First-principles data

compound & space group & system & method & result \\
\hline
Li$_3$PaSn$_2$Se$_6$ & C2/m & Sn-119 Moessbauer spectrometry & r2SCAN & Sn IS vs. CaSnO$_3$ or SnO$_2$ 3.91 mm/s; Mössbauer quadrupole splitting of tin -0.04 mm/s; Sn-site V$_{zz}$ 0.47 ×10²¹ V/m²; η$_Q$(Sn) 0.43 \\
Mg$_2$Ag$_7$Sn$_2$Sb & Cmmm & Sn-119 Moessbauer spectrometry & r2SCAN & Sn IS vs. CaSnO$_3$ or SnO$_2$ 2.11 mm/s; Mössbauer quadrupole splitting of tin -0.53 mm/s; Sn-site V$_{zz}$ 5.83 ×10²¹ V/m²; η$_Q$(Sn) 0.75 \\
BaCu2GaSn & P4/nmm & 119Sn Mössbauer spectrum & r2SCAN & Sn IS vs. CaSnO$_3$ or SnO$_2$ 2.10 mm/s; Mössbauer quadrupole splitting of tin 1.60 mm/s; Sn-site V$_{zz}$ -19.3 ×10²¹ V/m²; η$_Q$(Sn) 0.00 \\
CaYAuSn & F$\bar{4}$3m & Sn-119 Moessbauer spectrometry & r2SCAN & Sn IS vs. CaSnO$_3$ or SnO$_2$ 1.99 mm/s; Mössbauer quadrupole splitting of tin 0.00 mm/s \\
Ga$_4$SnO$_8$ & C2/m & Sn-119 Moessbauer spectrometry & r2SCAN & Sn IS vs. CaSnO$_3$ or SnO$_2$ 0.08 mm/s; Mössbauer quadrupole splitting of tin 0.71 mm/s; Sn-site V$_{zz}$ -8.01 ×10²¹ V/m²; η$_Q$(Sn) 0.63 \\
CaSnSeS & Pmm2 & 119Sn Mössbauer spectrum & r2SCAN+rVV10 & Sn IS vs. CaSnO$_3$ or SnO$_2$ 3.69 mm/s; Mössbauer quadrupole splitting of tin -0.13 mm/s; Sn-site V$_{zz}$ 1.48 ×10²¹ V/m²; η$_Q$(Sn) 0.40 \\
Ca$_2$Zn$_5$Sn & Cmcm & Sn-119 Moessbauer spectrometry & r2SCAN & Sn IS vs. CaSnO$_3$ or SnO$_2$ 1.91 mm/s; Mössbauer quadrupole splitting of tin 0.62 mm/s; Sn-site V$_{zz}$ -7.46 ×10²¹ V/m²; η$_Q$(Sn) 0.05 \\
Ba$_2$Pd$_4$Zn$_3$Sn & P$\bar{4}$m2 & Sn-119 Moessbauer spectrometry & r2SCAN & Sn IS vs. CaSnO$_3$ or SnO$_2$ 1.97 mm/s; Mössbauer quadrupole splitting of tin 0.75 mm/s; Sn-site V$_{zz}$ -9.02 ×10²¹ V/m²; η$_Q$(Sn) 0.00 \\
TiCoRuSn & F$\bar{4}$3m & Sn-119 Moessbauer spectrometry & r2SCAN & Sn IS vs. CaSnO$_3$ or SnO$_2$ 1.18 mm/s; Mössbauer quadrupole splitting of tin -0.01 mm/s; Sn-site V$_{zz}$ 0.08 ×10²¹ V/m²; η$_Q$(Sn) 0.00 \\
PbSnVCl$_6$ & P$\bar{3}$1c & Sn-119 Moessbauer spectrometry & r2SCAN+rVV10 & Sn IS vs. CaSnO$_3$ or SnO$_2$ 4.36 mm/s; Mössbauer quadrupole splitting of tin -0.09 mm/s; Sn-site V$_{zz}$ 1.03 ×10²¹ V/m²; η$_Q$(Sn) 0.00 \\